Computed values

r²SCAN with HSE06 band edges gives the point defect v_O in La4O7Se3Si2 (#141) (16h position, fractional coordinates 0, 0.03, 0.17) (remark: further charges may be stable) an E_ZPL (hole capture, initial charge +1) of 1.75 eV, a reorganisation energy λ for hole capture by a centre of charge +1 of 0.60 eV, a mean phonon energy of the q → q + 1 hole-capture transition with q = +1 of 36 meV, a lower bound to the Huang-Rhys S factor for hole capture at a centre in charge state +1 of 17.0, a classical barrier height Eb for nonradiative h⁺ capture at q = +1 of 0.54 eV and a free-to-bound emission peak (radiative hole capture, initial q = +1) of 1.15 eV.